DFT results

Boltzmann equation in PET-MAD, on a structure that the potential relaxed and DFT didn't gives Tl2Ag4La4Te9 (C2/m) (temperature: 300) an off-diagonal share of the lattice thermal conductivity at 300 K in an MLIP-based BTE calculation of 38.20 %, a relative contribution of four-phonon processes to the scattering of heat-carrying modes at 300 K, from the Boltzmann transport equation with a machine-learned potential of 22.6 %, a Λ50 at 300 K (phonon BTE, MLIP) of 3.1 nm, a lattice thermal conductivity along the a axis at 300 K from the Boltzmann transport equation with a machine learning interatomic potential of 0.28 W/(m·K), a MLIP-based phonon thermal conductivity in the b direction at 300 K from Boltzmann transport theory of 0.50 W/(m·K) and a MLIP-based BTE lattice thermal conductivity along c at 300 K of 0.28 W/(m·K). Boltzmann equation in PET-OMAD, on a structure that the potential relaxed and DFT didn't predicts that Cu3V2O8 (P-1) (temperature: 300) has an off-diagonal share of the lattice thermal conductivity at 300 K in an MLIP-based BTE calculation of 16.85 %, a relative contribution of four-phonon processes to the scattering of heat-carrying modes at 300 K, from the Boltzmann transport equation with a machine-learned potential of 14.2 %, a Λ50 at 300 K (phonon BTE, MLIP) of 23.7 nm, a lattice thermal conductivity along the a axis at 300 K from the Boltzmann transport equation with a machine learning interatomic potential of 2.96 W/(m·K), a MLIP-based phonon thermal conductivity in the b direction at 300 K from Boltzmann transport theory of 2.32 W/(m·K) and a MLIP-based BTE lattice thermal conductivity along c at 300 K of 2.64 W/(m·K). Boltzmann equation in PET-MAD, on a structure that the potential relaxed and DFT didn't predicts that ZnAl₂SiN₄ (Pmn2₁) (temperature: 300) has an off-diagonal share of the lattice thermal conductivity at 300 K in an MLIP-based BTE calculation of 0.37 %, a relative contribution of four-phonon processes to the scattering of heat-carrying modes at 300 K, from the Boltzmann transport equation with a machine-learned potential of 2.4 %, a Λ50 at 300 K (phonon BTE, MLIP) of 354.7 nm, a lattice thermal conductivity along the a axis at 300 K from the Boltzmann transport equation with a machine learning interatomic potential of 57.31 W/(m·K), a MLIP-based phonon thermal conductivity in the b direction at 300 K from Boltzmann transport theory of 61.65 W/(m·K) and a MLIP-based BTE lattice thermal conductivity along c at 300 K of 61.75 W/(m·K).